DFT results

Td-WTe₂ by rVV10 → atomic volume 27.1 Å³/atom
Sr₂Pt₂In (C2/c), neutral vacant Pt site (Va_{Pt}), in the platinum-rich limit by r2SCAN meta-GGA → unrelaxed defect formation energy 2.19 eV, total moment difference (final − initial) 0.0 μB